Computed values

Na2H2SeS [Pmc21] / r2SCAN / unit-cell volume (12 atoms): 283.0 Å³
CoFeTi₂Sb₂ [#160] / r2SCAN / unit-cell volume (hexagonal axes): 310.7 Å³ / number of atoms in the cell: 18